{"compound": "NpIn3", "space_group": "Pm-3m", "method": "r2SCAN", "hull distance [meV/atom]": 0.0, "N(EF) [per eV per atom]": 0.54, "γ_bare [mJ/(mol K²)]": 5.04, "calculated density [g/cc]": 9.68, "formation energy per atom including spin-orbit coupling [eV atom⁻¹]": -0.357}
{"compound": "CaNi2Al9", "space_group": "P6/mmm", "method": "r2SCAN", "hull distance [meV/atom]": 9, "cohesive energy (E_coh) [eV atom⁻¹]": 4.01, "N(EF) [per eV per atom]": 0.32, "γ_bare [mJ/(mol K²)]": 9.1, "calculated density [g/cc]": 3.23}
{"compound": "SrRh2Ge2", "space_group": "I4/mmm", "method": "r2SCAN", "hull distance [meV/atom]": 0.0, "cohesive energy (E_coh) [eV atom⁻¹]": 4.94, "N(EF) [per eV per atom]": 0.27, "γ_bare [mJ/(mol K²)]": 3.15, "calculated density [g/cc]": 7.64}
{"compound": "LaBi3", "space_group": "Cmcm", "method": "r²SCAN+rVV10", "hull distance [meV/atom]": 75, "cohesive energy (E_coh) [eV atom⁻¹]": 3.56, "N(EF) [per eV per atom]": 0.54, "γ_bare [mJ/(mol K²)]": 5.08, "calculated density [g/cc]": 9.81, "formation energy per atom including spin-orbit coupling [eV atom⁻¹]": -0.599}
{"compound": "Sc6PtP2S3", "space_group": "C2/m", "method": "r2SCAN", "hull distance [meV/atom]": 70, "cohesive energy (E_coh) [eV atom⁻¹]": 5.61, "N(EF) [per eV per atom]": 0.48, "γ_bare [mJ/(mol K²)]": 13.4, "calculated density [g/cc]": 4.64, "formation energy per atom including spin-orbit coupling [eV atom⁻¹]": -1.815}
{"compound": "Sr5Mg2In", "space_group": "Pbam", "method": "r2SCAN", "hull distance [meV/atom]": 67, "cohesive energy (E_coh) [eV atom⁻¹]": 2.00, "N(EF) [per eV per atom]": 0.77, "γ_bare [mJ/(mol K²)]": 14.64, "calculated density [g/cc]": 3.08}
{"compound": "CuMoBr6", "space_group": "R-3", "method": "r²SCAN+U+rVV10", "hull distance [meV/atom]": 110, "N(EF) [per eV per atom]": 0.51, "γ_bare [mJ/(mol K²)]": 9.52, "calculated density [g/cc]": 5.28}
{"compound": "Sr3Bi2", "space_group": "R-3", "method": "r²SCAN+rVV10", "hull distance [meV/atom]": 0.0, "cohesive energy (E_coh) [eV atom⁻¹]": 3.30, "N(EF) [per eV per atom]": 0.003, "γ_bare [mJ/(mol K²)]": 0.035, "calculated density [g/cc]": 5.69, "formation energy per atom including spin-orbit coupling [eV atom⁻¹]": -1.096}
{"compound": "SrSc4", "space_group": "I4/mmm", "method": "r2SCAN", "hull distance [meV/atom]": 170, "cohesive energy (E_coh) [eV atom⁻¹]": 3.41, "N(EF) [per eV per atom]": 0.47, "γ_bare [mJ/(mol K²)]": 5.55, "calculated density [g/cc]": 3.00}
{"compound": "CrFeSi", "space_group": "Cmmm", "method": "r2SCAN", "hull distance [meV/atom]": 106, "cohesive energy (E_coh) [eV atom⁻¹]": 4.39, "N(EF) [per eV per atom]": 0.48, "γ_bare [mJ/(mol K²)]": 3.42, "calculated density [g/cc]": 6.83}
{"compound": "Na2TiV2S6", "space_group": "C2/m", "method": "r2SCAN", "hull distance [meV/atom]": 0.0, "cohesive energy (E_coh) [eV atom⁻¹]": 4.48, "N(EF) [per eV per atom]": 0.16, "γ_bare [mJ/(mol K²)]": 4.2, "calculated density [g/cc]": 3.04}
{"compound": "Ba2Ca12Ga7", "space_group": "P-6", "method": "r2SCAN", "hull distance [meV/atom]": 50, "cohesive energy (E_coh) [eV atom⁻¹]": 2.68, "N(EF) [per eV per atom]": 0.57, "γ_bare [mJ/(mol K²)]": 28.4, "calculated density [g/cc]": 3.06}
{"compound": "BaSr2Pd", "space_group": "Pnna", "method": "r2SCAN", "hull distance [meV/atom]": 15, "cohesive energy (E_coh) [eV atom⁻¹]": 2.78, "N(EF) [per eV per atom]": 0.44, "γ_bare [mJ/(mol K²)]": 4.16, "calculated density [g/cc]": 3.74}
{"compound": "Fe4NiIr", "space_group": "P21/m", "method": "r2SCAN", "hull distance [meV/atom]": 93, "cohesive energy (E_coh) [eV atom⁻¹]": 5.12, "N(EF) [per eV per atom]": 0.67, "γ_bare [mJ/(mol K²)]": 9.48, "calculated density [g/cc]": 10.76, "formation energy per atom including spin-orbit coupling [eV atom⁻¹]": -0.053}
{"compound": "Sc5MgAg6", "space_group": "Immm", "method": "r2SCAN", "hull distance [meV/atom]": 9, "cohesive energy (E_coh) [eV atom⁻¹]": 3.51, "N(EF) [per eV per atom]": 0.69, "γ_bare [mJ/(mol K²)]": 19.4, "calculated density [g/cc]": 6.31}
{"compound": "Zr3SnC2 MAX phase", "method": "r2SCAN", "hull distance [meV/atom]": 0.0, "cohesive energy (E_coh) [eV atom⁻¹]": 6.88, "N(EF) [per eV per atom]": 0.28, "γ_bare [mJ/(mol K²)]": 4.02, "calculated density [g/cc]": 7.02, "formation energy per atom including spin-orbit coupling [eV atom⁻¹]": -0.952}
{"compound": "Zr4AlGe7", "space_group": "I-4m2", "method": "r2SCAN", "hull distance [meV/atom]": 0.0, "cohesive energy (E_coh) [eV atom⁻¹]": 5.10, "N(EF) [per eV per atom]": 0.19, "γ_bare [mJ/(mol K²)]": 5.4, "calculated density [g/cc]": 6.87}
{"compound": "Sr3Ac2N4", "space_group": "C2/m", "method": "r2SCAN", "hull distance [meV/atom]": 49, "cohesive energy (E_coh) [eV atom⁻¹]": 4.41, "N(EF) [per eV per atom]": 0.18, "γ_bare [mJ/(mol K²)]": 3.87, "calculated density [g/cc]": 6.39, "formation energy per atom including spin-orbit coupling [eV atom⁻¹]": -0.914}
{"compound": "RuIr2Ga4", "space_group": "I4/mmm", "method": "r2SCAN", "hull distance [meV/atom]": 83, "cohesive energy (E_coh) [eV atom⁻¹]": 4.96, "N(EF) [per eV per atom]": 0.32, "γ_bare [mJ/(mol K²)]": 5.18, "calculated density [g/cc]": 12.01, "formation energy per atom including spin-orbit coupling [eV atom⁻¹]": -0.382}
{"compound": "Y2MnCoGe2C", "space_group": "Cm", "method": "r2SCAN", "hull distance [meV/atom]": 8, "cohesive energy (E_coh) [eV atom⁻¹]": 5.14, "N(EF) [per eV per atom]": 0.43, "γ_bare [mJ/(mol K²)]": 7.14, "calculated density [g/cc]": 6.43}
{"compound": "V4MoRu3", "space_group": "Pmmm", "method": "r2SCAN", "hull distance [meV/atom]": 8, "cohesive energy (E_coh) [eV atom⁻¹]": 5.71, "N(EF) [per eV per atom]": 0.90, "γ_bare [mJ/(mol K²)]": 17.04, "calculated density [g/cc]": 9.21}
{"compound": "Ni2MnGe", "space_group": "P4/mmm", "method": "r2SCAN", "hull distance [meV/atom]": 50, "cohesive energy (E_coh) [eV atom⁻¹]": 4.36, "N(EF) [per eV per atom]": 0.44, "γ_bare [mJ/(mol K²)]": 4.12, "calculated density [g/cc]": 8.40}
{"compound": "Sn5As4S", "space_group": "I4/mmm", "method": "r2SCAN", "hull distance [meV/atom]": 52, "cohesive energy (E_coh) [eV atom⁻¹]": 3.18, "N(EF) [per eV per atom]": 0.39, "γ_bare [mJ/(mol K²)]": 9.2, "calculated density [g/cc]": 6.44, "formation energy per atom including spin-orbit coupling [eV atom⁻¹]": -0.101}
{"compound": "ScHfAu6", "space_group": "Pmm2", "method": "r2SCAN", "hull distance [meV/atom]": 4, "cohesive energy (E_coh) [eV atom⁻¹]": 4.47, "N(EF) [per eV per atom]": 0.35, "γ_bare [mJ/(mol K²)]": 6.56, "calculated density [g/cc]": 16.25, "formation energy per atom including spin-orbit coupling [eV atom⁻¹]": -0.623}
{"compound": "Tb2Ru3Ge5", "space_group": "Ibam", "method": "r2SCAN", "hull distance [meV/atom]": 0.0, "N(EF) [per eV per atom]": 0.14, "γ_bare [mJ/(mol K²)]": 3.4, "calculated density [g/cc]": 9.32}
{"compound": "Ag6SeCl12", "space_group": "R-3", "method": "r²SCAN+rVV10", "hull distance [meV/atom]": 40, "cohesive energy (E_coh) [eV atom⁻¹]": 2.56, "N(EF) [per eV per atom]": 0.38, "γ_bare [mJ/(mol K²)]": 17.1, "calculated density [g/cc]": 4.37}
{"compound": "K2MgBr6", "space_group": "C2/m", "method": "r²SCAN+rVV10", "hull distance [meV/atom]": 110, "cohesive energy (E_coh) [eV atom⁻¹]": 2.77, "N(EF) [per eV per atom]": 0.11, "γ_bare [mJ/(mol K²)]": 2.25, "calculated density [g/cc]": 3.42}
{"compound": "Ce3RuSn6", "space_group": "Cmcm", "method": "r2SCAN", "hull distance [meV/atom]": 0.0, "cohesive energy (E_coh) [eV atom⁻¹]": 4.42, "N(EF) [per eV per atom]": 0.62, "γ_bare [mJ/(mol K²)]": 14.5, "calculated density [g/cc]": 7.66, "formation energy per atom including spin-orbit coupling [eV atom⁻¹]": -0.644}
{"compound": "CrSnTe4", "space_group": "Imma", "method": "r²SCAN+rVV10", "hull distance [meV/atom]": 46, "cohesive energy (E_coh) [eV atom⁻¹]": 3.11, "N(EF) [per eV per atom]": 0.42, "γ_bare [mJ/(mol K²)]": 6.00, "calculated density [g/cc]": 6.25, "formation energy per atom including spin-orbit coupling [eV atom⁻¹]": -0.250}
{"compound": "NbS2", "space_group": "P63/mmc", "experiment": "NbS2 (phase not stated): cohesive energy = 5.68 eV per atom, Sommerfeld coefficient = 10.71 mJ/(mol K²); NbS2 (rhombohedral, R3m): density = 4.4 g/cm³ (298 K)", "method": "r²SCAN+rVV10", "hull distance [meV/atom]": 17, "cohesive energy (E_coh) [eV atom⁻¹]": 5.52, "N(EF) [per eV per atom]": 0.48, "γ_bare [mJ/(mol K²)]": 3.39, "calculated density [g/cc]": 4.49}
{"compound": "ScTa5C4", "space_group": "C2/m", "method": "r2SCAN", "hull distance [meV/atom]": 103, "cohesive energy (E_coh) [eV atom⁻¹]": 8.08, "N(EF) [per eV per atom]": 0.32, "γ_bare [mJ/(mol K²)]": 7.5, "calculated density [g/cc]": 12.66, "formation energy per atom including spin-orbit coupling [eV atom⁻¹]": -0.658}
{"compound": "Y4TiCo5", "space_group": "P4/mmm", "method": "r2SCAN", "hull distance [meV/atom]": 71, "cohesive energy (E_coh) [eV atom⁻¹]": 4.58, "N(EF) [per eV per atom]": 0.47, "γ_bare [mJ/(mol K²)]": 11.2, "calculated density [g/cc]": 6.42}